Computed values

ZrCo<sub>8</sub>Zn<sub>3</sub> in P3m1 was studied in r²SCAN+SOC, where its magnetic anisotropy constant equals 1.10 MJ/m³, its magnetic anisotropy energy equals 0.13 meV per magnetic atom, its magnetic anisotropy field equals 2.9 T, its magnetic hardness parameter equals 1.23, its bound on the energy product equals 182 kJ/m³ and its spin magnetisation equals 0.96 T.
Within r²SCAN+U, FrCo<sub>3</sub>O<sub>6</sub> in C2/m is found to have a Curie Weiss temperature of -91 K.
Within r2SCAN meta-GGA, CdAg<sub>3</sub> in P6<sub>3</sub>/mmc (biaxially strained by +0.75% in the (0001) plane) is found to have a strain normal to the (0001) plane of -0.793 %.
Within r²SCAN+rVV10, Sr<sub>3</sub>CeS<sub>7</sub> in Imm2 is found to have a hole mass (along b) of 1.0 m_e and a hole mass (along a) of 1.5 m_e.